Simulation summary

Calculations on BaScCo4P4 [P4/mmm] with r2SCAN yield an absorption of a small sphere in water (400 to 700 nm) of 20 μm²/μm³ and an absorption of a small sphere in water (700 to 1350 nm) of 8.1 μm²/μm³.